Crystal & Space group & Method & Volume of the unit cell [Å³] & Number of atoms in the cell \\
\hline
Tl$_2$GeAs$_2$S$_6$ & P$\bar{3}$, #147 & rev-vdW-DF2 & 266.3 & 11 \\